We ran r²SCAN+rVV10 shifted to the HSE06 gap on BrCl2K7O2 [I4/mmm] and found that its calculated absorption onset relative to the band gap is 0.15 eV, its threshold energy for direct absorption of 10 per micrometer is 5.83 eV, its direct optical absorption coefficient α at λ = 589 nm is 0.00 per μm and its ideal solar cell efficiency η (thickness L = 0.5 μm, direct absorption) is 14.3 %. When CdPaRb2Se4 [P2/m] is calculated with r²SCAN+rVV10 shifted to the HSE06 gap, the calculated absorption onset relative to the band gap is 0.19 eV, the threshold energy for direct absorption of 10 per micrometer is 4.11 eV, the direct optical absorption coefficient α at λ = 589 nm is 0.00 per μm and the ideal solar cell efficiency η (thickness L = 0.5 μm, direct absorption) is 11.1 %. When K3RhO4 [P-1] is calculated with r²SCAN shifted to the HSE06 gap, the calculated absorption onset relative to the band gap is 0.08 eV, the threshold energy for direct absorption of 10 per micrometer is 2.61 eV, the direct optical absorption coefficient α at λ = 589 nm is 0.00 per μm and the ideal solar cell efficiency η (thickness L = 0.5 μm, direct absorption) is 12.5 %. When Bi2CrO6 [Aea2] is calculated with r²SCAN shifted to the HSE06 gap, the calculated absorption onset relative to the band gap is 0.14 eV, the threshold energy for direct absorption of 10 per micrometer is 2.92 eV, the direct optical absorption coefficient α at λ = 589 nm is 0.00 per μm and the ideal solar cell efficiency η (thickness L = 0.5 μm, direct absorption) is 7.8 %.